First-principles data

| Compound | Space group | Theory | Remark | Result |
|---|---|---|---|---|
| orthorhombic C1 Si3 | Pmmn | BEEF-vdW | - | ΔH_f 0.14 eV per atom |
| Tl(0001) on top of Al-terminated γ-LiAlO2-structured LiAlO2(101) | - | r²SCAN+rVV10 | this method failed a lab check: a work of adhesion's change between two substrates | work of separation 0.61 J/m^2; effective work of adhesion min(W_sep, 2γ_metal) 0.61 J/m^2; θ_c 72 degrees |
| monoclinic K2 Na2 P2 S6 | C2/m | r²SCAN+rVV10 | - | ΔE_hull 9 meV per atom; cohesive energy 3.53 eV per atom; crystal density 2.09 g/cm³ |
| monoclinic Dy4 Ge4 In1 Ni2 | C2/m | r²SCAN | - | Ni-site V_zz -2.65 ×10²¹ V/m²; quadrupole asymmetry parameter for nickel 0.53; absolute value of the nuclear quadrupole coupling constant of nickel 10.4 MHz; highest NQR transition frequency for Ni 5.43 MHz; In-site V_zz -8.23 ×10²¹ V/m²; quadrupole asymmetry parameter for indium 0.52 |